Computed values

formula; symmetry; theory; result
monoclinic MoK3F7; Cm, monoclinic; r²SCAN+U; electron mass (at 9° from the normal to the bc plane) 46 m_e
orthorhombic V2CaO4; Fddd, orthorhombic; r²SCAN+U; "electron mass (along b) 3.1 m_e; electron mass (along a) 3.4 m_e; electron mass (along c) 13 m_e"
monoclinic TaYbO4; C2/c, monoclinic; r2SCAN; electron mass (at 4° from c) 20 m_e
monoclinic RbPuO5P; C2/c, monoclinic; r2SCAN; electron mass (along c) 1.4 m_e
orthorhombic Sn2Na2KCl7; Imm2, orthorhombic; r²SCAN+rVV10; "electron mass (along a) 0.21 m_e; electron mass (along c) 1.0 m_e; electron mass (along b) 13 m_e"
monoclinic PtK4O4; C2/m, monoclinic; r2SCAN; electron mass (at 25° from the normal to the ab plane) 17 m_e
Ag2BeSiS4; I-4; r2SCAN; "electron mass (in the ab plane) 0.27 m_e; electron mass (along c) 0.29 m_e"
Ba2PoF2; I4/mmm; r²SCAN+rVV10; "electron mass (in the ab plane) 0.72 m_e; electron mass (along c) 0.58 m_e"
orthorhombic VCu3Te2Se2; Cmm2, orthorhombic; r2SCAN; "electron mass (along a) 1.6 m_e; electron mass (along b) 2.0 m_e; electron mass (along c) 2.8 m_e"
orthorhombic C12H23N2P; Cmc2_1, orthorhombic; r²SCAN+rVV10; "electron mass (along c) 2.3 m_e; electron mass (along b) 4.7 m_e; electron mass (along a) 9.7 m_e"
KPbVCl6; P312; r²SCAN+U+rVV10; "electron mass (in the ab plane) 15 m_e; electron mass (along c) 4.5 m_e"
monoclinic MoS2Br12; C2/m, monoclinic; r²SCAN+U+rVV10; "electron mass (along a) 20 m_e; electron mass (along b) 25 m_e"
triclinic C11H12N2S; P-1, triclinic; r²SCAN+rVV10; "electron mass (at 20° from [01−1]) 2.7 m_e; electron mass (at 22° from the normal to the ac plane) 12 m_e; electron mass (at 6° from a) 16 m_e"
monoclinic Mn2MgO4; Cm, monoclinic; r²SCAN+U; "electron mass (along b) 1.1 m_e; electron mass (at 24° from the normal to the ab plane) 1.9 m_e; electron mass (at 4° from [10−1]) 4.9 m_e"
trigonal VUCsBr6; P312, trigonal; r²SCAN+U+rVV10; "electron mass (in the ab plane) 10 m_e; electron mass (along c) 14 m_e"
monoclinic C10H18O2; C2, monoclinic; r²SCAN+rVV10; "electron mass (at 5° from c) 2.4 m_e; electron mass (at 5° from the normal to the bc plane) 11 m_e; electron mass (along b) 18 m_e"
tetragonal PaBiO4; I4_1/amd, tetragonal; r2SCAN; "electron mass (in the ab plane) 3.9 m_e; electron mass (along c) 4.7 m_e"
Sr2CaWO6; I4/m; r2SCAN; "electron mass (in the ab plane) 1.4 m_e; electron mass (along c) 0.69 m_e"
monoclinic C10H18MnN4O10; C2/m, monoclinic; r²SCAN+U+rVV10; "electron mass (along b) 3.5 m_e; electron mass (at 3° from the normal to the bc plane) 5.1 m_e; electron mass (at 3° from c) 11 m_e"
orthorhombic ReCaO3; Imm2, orthorhombic; r2SCAN; "electron mass (along a) 0.34 m_e; electron mass (along c) 5.0 m_e"
monoclinic WO5Se; Cc, monoclinic; r2SCAN; "electron mass (along c) 1.1 m_e; electron mass (along b) 9.6 m_e"
trigonal W2KCs3S8; P-3m1, trigonal; r²SCAN+rVV10; "electron mass (in the ab plane) 1.5 m_e; electron mass (along c) 2.6 m_e"
trigonal RhMgF6; P312, trigonal; r2SCAN; electron mass (in the ab plane) 24 m_e
orthorhombic Y3Ba3NaSi6O20; Ama2, orthorhombic; r2SCAN; "electron mass (along c) 0.51 m_e; electron mass (along b) 0.52 m_e; electron mass (along a) 0.56 m_e"
rhombohedral Ga2InYBr6; R3, rhombohedral; r²SCAN+rVV10; "electron mass (in the ab plane) 2.4 m_e; electron mass (along c) 1.5 m_e"
NiAl2O4; Cm; r²SCAN+U; electron mass (along b) 7.1 m_e
triclinic C25H27N3O4; P1, triclinic; r²SCAN+rVV10; electron mass (along a) 3.7 m_e
CdBeSe2; Pmn21; r2SCAN; "electron mass (along b) 0.17 m_e; electron mass (along c) 0.21 m_e; electron mass (along a) 0.23 m_e"
triclinic C16H12BrClO2S; P-1, triclinic; r²SCAN+rVV10; "electron mass (along a) 1.3 m_e; electron mass (at 6° from [01−1]) 23 m_e"
WO2F; C2/c; r²SCAN+U; "electron mass (along c) 0.32 m_e; electron mass (along b) 0.32 m_e"
orthorhombic Fe2SrOS2; Pmmn, orthorhombic; r2SCAN; "electron mass (along c) 4.7 m_e; electron mass (along a) 4.8 m_e; electron mass (along b) 16 m_e"
trigonal GaGeAsSe; P3m1, trigonal; r²SCAN+rVV10; "electron mass (in the ab plane) 0.24 m_e; electron mass (along c) 0.30 m_e"